Formula & Space group & Theory & Remark & Volume of the unit cell [Å³] & Number of atoms in the cell \\
\hline
tetragonal ordered CdS0.5Se0.25Te0.25 & P4mm, no. 99 & LDA & doubtful: it relaxed to a cell whose proportions differ from the given one's by over 8% & 176.1 & 8 \\